[r2SCANh] ZnGa2GeN4 in No. 121: unit cell volume (Z = 2) = 180.2 Å³, volume per atom = 11.26 Å³
[DFT (r2SCAN)] NaGeN in P63mc: unit cell volume (Z = 2) = 84.60 Å³
[DFT (PBEsol)] RbLiGeF6 in No. 149: unit cell volume (9 atoms) = 140.1 Å³, volume per atom = 15.57 Å³
[PET-OMat-S (machine-learned potential)] hexagonal GaP: unit cell volume = 83.62 Å³, number of formula units Z = 2, volume per atom = 20.91 Å³
[r2SCAN+U] K2MnV2O7 in No. 113: unit cell volume (Z = 2) = 409.4 Å³, volume per atom = 17.06 Å³
[WC] Ti2SiGeO8 in No. 71: unit cell volume = 230.7 Å³, number of atoms in the cell = 24
[hybrid DFT (HSE06)] PdPtF8 in Imm2: unit cell volume = 263.7 Å³, number of formula units Z = 2
[DFT (PBEsol)] KNiRhCl6 in No. 163: unit cell volume (Z = 2) = 447.5 Å³
[r2SCAN+rVV10+SOC] CdHg2ZnS4 in No. 121: unit cell volume = 377.1 Å³, number of atoms in the cell = 16
[DFT (PBEsol)] Ba2Pd3SiZn4 in No. 21: unit cell volume = 401.9 Å³, number of atoms in the cell = 20
[DFT (r2SCAN)] BaAl2ThO6 in No. 2: unit cell volume = 311.0 Å³, number of atoms in the cell = 20, volume per atom = 15.55 Å³
[DFT (PBE)] YNiGe3 in No. 65: unit cell volume = 365.0 Å³, number of formula units Z = 4, volume per atom = 18.25 Å³